Computed values

Sn5TeSe4 (I4)
functional: r2SCAN+rVV10
unit cell volume: 565.0 Å³
number of formula units Z: 2
volume per atom: 28.25 Å³

B₄WY (Pbam)
functional: r2SCAN+D3(BJ)
unit-cell volume (24 atoms): 251.6 Å³

NbMo2 (P4/nmm)
functional: r2SCAN
unit cell volume (6 atoms): 98.28 Å³
volume per atom: 16.38 Å³

Cl₆HgMn (R3̄m)
functional: r2SCAN+U+rVV10
cell volume V (hexagonal axes): 843.1 Å³
number of formula units Z: 3

Cr₃Ir (Immm)
functional: r2SCAN
unit cell volume (Z = 2): 96.90 Å³

N₂TiZr (P3̄m1)
functional: AM05
volume of the unit cell (8 atoms): 84.37 Å³
volume per atom: 10.55 Å³

Al₂Ir (P4/mmm)
functional: PET-OMat-S (machine-learned potential)
volume of the unit cell (3 atoms): 51.99 Å³
volume per atom: 17.33 Å³

chalcopyrite MgP₂Sn
functional: vdW-DF-cx
conventional cell volume: 410.1 Å³
number of atoms in the cell: 16

LaNbO₄ (lanthanum niobate) (C2/c)
functional: r2SCAN+rVV10
volume of the conventional unit cell (Z = 8): 658.1 Å³

As₂Cu₂HgSr (P3̄m1)
functional: r2SCAN+SOC
unit cell volume: 119.6 Å³
number of formula units Z: 1

AgCo₂F₆ (P4₂/mnm)
functional: PBE+U
volume of the unit cell (Z = 2): 234.5 Å³
volume per atom: 13.03 Å³

KLiTlP (R3m)
functional: PBEsol
cell volume V (hexagonal axes): 312.0 Å³
number of atoms in the cell: 12